Computed values

RhGa3 in P42/mnm / HSEsol / unit-cell volume: 268.8 Å³ / number of formula units Z: 4
RuGe in Pnma, #62 / r2SCAN / unit cell volume: 117.6 Å³ / number of formula units Z: 4 / volume per atom: 14.70 Å³